Computed values

Formula; Space group; Functional; Result
tetragonal potassium aluminum tin oxide (KAlSnO4); I-4; r2SCAN; calculated Eg (direct) 3.764 eV
orthorhombic Ta4VW3 intermetallic; Pmmm; r2SCAN; formation enthalpy -0.1 eV per atom
Zr5TaZn4; P4/mmm; r2SCAN; bulk modulus K 116 GPa
hexagonal beryllium titanium nitride (Be2TiN2); P63/mmc; r2SCAN; "density ρ 4.12 g cm⁻³; formation energy with respect to competing phases 91 meV per atom; atomisation energy per atom 5.67 eV per atom"